Computed values

Formula  Symmetry  Functional  Remark  Result
BaIrO3  P63mc  r2SCAN  -  unit cell volume 147.3 Å³; number of formula units Z 2
Be₄Se₃S  Amm2  HSE06  -  unit cell volume 273.8 Å³; number of formula units Z 2
La₂Pd₂AsP  P-6m2  r2SCAN  -  unit cell volume 130.8 Å³; number of formula units Z 1; volume per atom 21.80 Å³
L12 NiPt₃  Pm-3m  PBE  not the ground state  cell volume V 58.24 Å³; number of formula units Z 1
YbAg2Si2  Fmmm  PBEsol  -  cell volume V 359.4 Å³; number of formula units Z 4; volume per atom 17.97 Å³
zinc-blende ZnS  F-43m  PET-OMat-S (machine-learned potential)  -  volume of the unit cell 161.6 Å³; number of formula units Z 4
TaW₂Nb  F-43m  vdW-DF  -  unit-cell volume 278.3 Å³; number of formula units Z 4
C₈H₉ClO₂  Pnma  r2SCAN+rVV10  -  cell volume (80 atoms) 751.2 Å³
Pb₂SSe  C2/m  PET-OMAD-S (machine-learned potential)  -  unit cell volume 432.8 Å³; number of formula units Z 4; volume per atom 27.05 Å³
InGa₂P₃  P3m1  GFN1-xTB (tight binding)  -  volume of the conventional unit cell 140.7 Å³; number of atoms in the cell 6; volume per atom 23.45 Å³
NiCuIn₂  C2/m  PBEsol  -  volume of the conventional unit cell (Z = 6) 415.7 Å³
GaAl₅P₆  C222  r2SCAN  -  volume of the conventional unit cell 490.7 Å³; number of formula units Z 2
clinopyroxene CaNiGe₂O₆  -  r2SCAN+U  -  cell volume 471.2 Å³; number of atoms in the cell 40
rutile-type SiO₂  -  r2SCAN  -  unit-cell volume (Z = 2) 46.74 Å³
MgCu  Pm-3m  r2SCAN  -  volume of the unit cell 30.36 Å³; number of atoms in the cell 2; volume per atom 15.18 Å³
Pd₅As₃  Imm2  r2SCAN+rVV10  -  conventional cell volume 262.9 Å³; number of atoms in the cell 16